DFT results

We ran r2SCAN+rVV10 shifted to the HSE06 gap on HgGaAlTe2Se2 (C2) and found that its calculated onset above band gap is 0.27 eV, its onset of direct absorption at 10 per μm is 2.57 eV, its direct absorption at 589 nm is 3.8 per μm and its efficiency of an ideal solar cell 0.5 μm thick by direct absorption is 23.8 %.